## CaMg2(PO4)2 [P-3]
r2SCAN results
rms displacement at 298 K (O, c): 0.113 Å
rms displacement at 298 K (O, perpendicular to c): 0.113 Å

## NZP-type CaTi4(PO4)6
r2SCAN results
rms displacement at 298 K (O, c): 0.108 Å
rms displacement at 298 K (O, perpendicular to c): 0.104 Å

## monoclinic LaAg2O4 [#15]
r2SCAN results
rms displacement at 298 K (O, a): 0.093 Å
rms displacement at 298 K (O, b): 0.079 Å
rms displacement at 298 K (O, c): 0.091 Å

## orthorhombic Ti3SiO [#63]
r2SCAN results
rms displacement at 298 K (Ti, a): 0.061 Å
rms displacement at 298 K (Ti, b): 0.064 Å
rms displacement at 298 K (Ti, c): 0.058 Å
rms displacement at 298 K (Si, a): 0.067 Å
rms displacement at 298 K (Si, b): 0.066 Å
rms displacement at 298 K (Si, c): 0.060 Å

## monoclinic Sr2Al2SiO7 [#4]
r2SCAN results
rms displacement at 298 K (Sr, a): 0.079 Å
rms displacement at 298 K (Sr, b): 0.084 Å
rms displacement at 298 K (Sr, c): 0.084 Å
rms displacement at 298 K (Al, a): 0.071 Å
rms displacement at 298 K (Al, b): 0.066 Å
rms displacement at 298 K (Al, c): 0.066 Å

## orthorhombic TlGeS2 [#62]
r2SCAN+rVV10 results
rms displacement at 298 K (S, a): 0.139 Å
rms displacement at 298 K (S, b): 0.141 Å
rms displacement at 298 K (S, c): 0.144 Å

## monoclinic Na3FeS3 [#14]
r2SCAN results
rms displacement at 298 K (S, a): 0.143 Å
rms displacement at 298 K (S, b): 0.127 Å
rms displacement at 298 K (S, c): 0.142 Å

## Sr2FePdO6 [R-3]
r2SCAN+U results
rms displacement at 298 K (O, c): 0.108 Å
rms displacement at 298 K (O, perpendicular to c): 0.099 Å

## sanbornite (BaSi2O5)
r2SCAN results
rms displacement at 298 K (O, a): 0.126 Å
rms displacement at 298 K (O, b): 0.127 Å
rms displacement at 298 K (O, c): 0.140 Å

## rhombohedral SnS2 [#166]
r2SCAN+rVV10 results
rms displacement at 298 K (Sn, c): 0.137 Å
rms displacement at 298 K (Sn, perpendicular to c): 0.079 Å
rms displacement at 298 K (S, c): 0.119 Å
rms displacement at 298 K (S, perpendicular to c): 0.094 Å

## CoTa2O6 [P42/mnm]
r2SCAN+U results
rms displacement at 298 K (Co, c): 0.062 Å
rms displacement at 298 K (Co, perpendicular to c): 0.076 Å
rms displacement at 298 K (Ta, c): 0.064 Å
rms displacement at 298 K (Ta, perpendicular to c): 0.079 Å
rms displacement at 298 K (O, c): 0.070 Å
rms displacement at 298 K (O, perpendicular to c): 0.078 Å

## BaO3 [Aea2]
r2SCAN results
rms displacement at 298 K (Ba, a): 0.119 Å
rms displacement at 298 K (Ba, b): 0.108 Å
rms displacement at 298 K (Ba, c): 0.111 Å
rms displacement at 298 K (O, a): 0.138 Å
rms displacement at 298 K (O, b): 0.141 Å
rms displacement at 298 K (O, c): 0.138 Å

## MgBeSe2 [I-42d]
r2SCAN results
rms displacement at 298 K (Mg, c): 0.115 Å
rms displacement at 298 K (Mg, perpendicular to c): 0.104 Å
rms displacement at 298 K (Be, c): 0.103 Å
rms displacement at 298 K (Be, perpendicular to c): 0.103 Å
rms displacement at 298 K (Se, c): 0.095 Å
rms displacement at 298 K (Se, perpendicular to c): 0.090 Å

## orthorhombic BaYCuS3 [#63]
r2SCAN results
rms displacement at 298 K (Ba, a): 0.086 Å
rms displacement at 298 K (Ba, b): 0.098 Å
rms displacement at 298 K (Ba, c): 0.137 Å
rms displacement at 298 K (Y, a): 0.081 Å
rms displacement at 298 K (Y, b): 0.094 Å
rms displacement at 298 K (Y, c): 0.080 Å

## trigonal BaSr2MgSi2O8 [#164]
r2SCAN results
rms displacement at 298 K (Si, c): 0.058 Å
rms displacement at 298 K (Si, perpendicular to c): 0.064 Å
rms displacement at 298 K (O, c): 0.088 Å
rms displacement at 298 K (O, perpendicular to c): 0.102 Å

## tetragonal BaGd2PdO5 [#127]
r2SCAN results
rms displacement at 298 K (O, c): 0.087 Å
rms displacement at 298 K (O, perpendicular to c): 0.094 Å